Simulation summary

DFT (r2SCAN) run on tetragonal YMgPd6 (P4/mmm) finished: colour parameter L* = 76, a* value = -4, CIE b* = -7, CIELAB chroma C* = 9
DFT (r2SCAN) run on orthorhombic ScNbRh2Bi2 (Pmn2_1) finished: CBM effective mass = 0.83 m_e
DFT (r2SCAN) run on monoclinic Ga2Al2GeO8 (C2/m), for T = 600 K finished: median mean free path of heat-carrying phonons = 28 nm, median group velocity vg of the heat carriers = 4.1 km/s, median relaxation time τ of the heat carriers = 6.4 ps
r²SCAN+U and PBEsol+U run on orthorhombic MnSnO4 (Cmmm) finished: frequency of the strongest IR mode = 422 cm-1, intensity of the strongest infrared line = 2406 km/mol, ΣI_IR = 6639 km/mol, frequency of the highest polar LO mode = 778 cm-1
DFT (r2SCAN) run on a-Si0.5Y0.26Sc0.24O1.75 (remark: a learned potential made the glass) finished: ΔE_form = -3.320 eV per atom
r²SCAN+rVV10 shifted to the HSE06 gap run on triclinic C24H32Cl2N8O2Pt (P-1) finished: direct absorption onset at α = 1 μm⁻¹ = 3.58 eV, calculated blueshift of the absorption onset from the bandgap = 0.09 eV, direct absorption onset at α = 10 μm⁻¹ = 3.83 eV, direct absorption coefficient at 589 nm = 0.00 per μm, ideal solar cell efficiency η (thickness L = 0.5 μm, direct absorption) = 0.9 %
DFT (r2SCAN) run on orthorhombic Sr3Al2Ge2 (Immm), dilute Au dopant (remark: it replaces Al) finished: enthalpy of solution at saturation = 0.12 eV, solute-induced volume change = 2.5 Å³ per solute atom
r²SCAN+rVV10 with HSE06 band edges run on I41/a BaMoO4(101) on P2/c InTaO4(010) finished: valence band step from InTaO4 to BaMoO4 = -0.39 eV, conduction band step from InTaO4 to BaMoO4 = -0.23 eV
DFT (r2SCAN) run on orthorhombic SrZr3CS5 (Pnma) finished: magnetic moment = 0.00 μB per atom
r²SCAN with HSE06 band edges run on cubic CaSc2O4 (Fd-3m), Sc_i defect, optimal growth conditions for forming the defect (remark: further charges may be stable) finished: defect formation energy at mid-gap = -2.52 eV
r²SCAN+rVV10 shifted to the HSE06 gap run on monoclinic C20H8N2S4 (P2_1) finished: n(589 nm) nearly ⊥ ab = 2.11, refractive index n along [010] at λ = 589 nm = 2.15, 589 nm refractive index along an indicatrix axis inclined at 7° to a = 2.94
r²SCAN+D3(BJ)+SOC run on orthorhombic AlCrO2Cl2 (Pmm2) finished: maximum spin magnetic moment on a single atom = 2.886 Bohr magnetons, largest magnitude of the atomic orbital moment μL = 0.022 Bohr magnetons
r²SCAN with hybrid band edges run on GaN–a-Al0.5Ba0.5O0.76N0.33 interface (remark: a learned potential made the glass) finished: valence band offset (barrier for holes) = -0.79 eV
r²SCAN+rVV10 run on monoclinic NaLiTlCl3 (P2_1/m) finished: CBM effective mass = 0.91 m_e
DFT (r2SCAN) run on tetragonal TiTe4 (P4/mcc) finished: a-axis resistivity at room temperature = 90 μΩ cm, ρc(300 K) = 110 μΩ cm
r²SCAN+rVV10 run on InTe-II finished: ΔEf = -0.39 eV per atom [experimental value: InTe (I4/mcm): formation enthalpy -17.2 kcal/mol (298 K)]
DFT (r2SCAN) run on orthorhombic PuPd5 (Cmmm) finished: ΔEf = -0.52 eV per atom
DFT (r2SCAN) run on tetragonal Mo2B (I4/mcm), neutral B vacancy, B-rich (remark: Another defect let the crystal relax to a form that is 6 meV per atom lower, so the crystal may be unstable, though in a metal so small a gain may come from the sampling of k-points) finished: E_form = 2.23 eV
hybrid DFT (HSE06) run on tetragonal La3Zn2Ga (P4/mmm) finished: elastic stiffness coefficient c33 = 74.13 GPa, elastic stiffness coefficient c44 = 32.21 GPa, isotropic Poisson ratio (VRH) = 0.274, isotropic aggregate VP = 3.616 km/s, aggregate shear-wave velocity VS = 2.018 km/s, Debye temperature from elastic constants = 222.9 K
r²SCAN shifted to the HSE06 gap run on AgPdAsO6 (P-31c) finished: calculated blueshift of the absorption onset from the bandgap = 0.00 eV, direct absorption onset at α = 10 μm⁻¹ = 1.14 eV, direct absorption coefficient at 589 nm = 64 per μm, ideal solar cell efficiency η (thickness L = 0.5 μm, direct absorption) = 33.2 %
r²SCAN+rVV10 run on rhombohedral CsK2Cu3As2 (R-3m) finished: Vzz at the Cs nucleus = -5.60 ×10²¹ V/m², quadrupole asymmetry parameter for cesium = 0.00, Cs NQCC (absolute value) = 0.464 MHz, max. NQR freq. (Cs) = 0.099 MHz, Vzz at the K nucleus = 1.25 ×10²¹ V/m², quadrupole asymmetry parameter for potassium = 0.00
DFT (PBE) run on rhombohedral Na2Mg(CO3)2 (R-3) finished: calculated band gap = 4.49 eV
r²SCAN+rVV10 with HSE06 band edges run on monoclinic Li3TaO4(001) with an orthorhombic In4Te3(010) overlayer finished: valence band step from Li3TaO4 to In4Te3 = 4.37 eV, conduction band step from Li3TaO4 to In4Te3 = -1.32 eV
DFT (r2SCAN) run on Ti3Pd4Sb4 (I-42m) finished: compression modulus = 117 GPa
r²SCAN+rVV10 run on cubic Cs2Si2Te5 (P2_13), temperature: 300 finished: c-axis lattice thermal conductivity at room temperature from the Boltzmann transport equation with r2SCAN = 0.20 W/m·K
r²SCAN+U shifted to the HSE06 gap run on orthorhombic SrCaFe2O5 (Pna2_1) finished: refractive index n along [100] at λ = 589 nm = 2.09, refractive index n along [010] at λ = 589 nm = 2.10, refractive index nc at 589 nm = 2.13
DFT (r2SCAN) run on Cu2FeGeS4 (Pmn21) finished: AFM–PM transition temperature TN = 21 K, magnetic transition temperature from mean-field theory (MFT) = 31 K, Curie-Weiss temperature θCW = -41 K, magnon bandwidth W = 5.1 meV, speed of the fastest magnons = 3.4 km/s [experimental value: Cu2FeGeS4 (briartite, I-42m): Néel temperature 12 K]
DFT (r2SCAN) run on tetragonal YAgMgF6 (P4_2nm) finished: Vzz at the Ag nucleus = -4.50 ×10²¹ V/m², quadrupole asymmetry parameter for silver = 0.47, Vzz at the Y nucleus = 3.20 ×10²¹ V/m², quadrupole asymmetry parameter for yttrium = 0.32, Vzz at the Mg nucleus = 0.38 ×10²¹ V/m², quadrupole asymmetry parameter for magnesium = 0.71
DFT (r2SCAN) run on monoclinic PbTa2O6(201) slab (Pm) finished: surface energy σ = 1.04 J m⁻²
OFR2 run on Sr2CdO3 (Imm2), +2.4% biaxial strain in the (001) plane, other dimensions held finished: energy difference ΔE with respect to the unstrained lattice = 11.96 meV atom⁻¹, average in-plane normal stress (+ tensile, − compressive) = 4.832 GPa
DFT (r2SCAN) run on hexagonal Sc2Co3Al (P6_3/mmc) finished: ΔEf = -0.33 eV per atom
r²SCAN with HSE06 band edges run on triclinic Mg2V2O7, N_O defect, 2i site, fractional coordinates 0.29, 0.58, 0.04, growth regime where this defect forms most readily (remark: further charges may be stable) finished: defect formation energy at mid-gap = 3.97 eV